We ran r2SCAN meta-GGA on BaAl₂Se₄ (space group Ama2) and found that its cell volume V is 849.9 Å³ and its number of atoms in the cell is 28.

When Ni9GaGe2 (space group P-3m1) is calculated with DFT (PBEsol), the conventional cell volume is 131.5 Å³ and the number of formula units Z is 1.

When LuYO₃ (space group P3m1) is calculated with MACE-MPA-0 (machine-learned potential), the volume of the conventional unit cell is 66.34 Å³ and the number of formula units Z is 1.

When tetragonal MgF₂ is calculated with DFT (PBEsol), the unit cell volume is 65.99 Å³, the number of formula units Z is 2 and the volume per atom is 11.00 Å³.